Computed values

When GeCr2VSe4S2 (space group P1) is calculated with r2SCAN (remark: another spin order may be lower), the total magnetic moment per formula unit is 7.50 μB.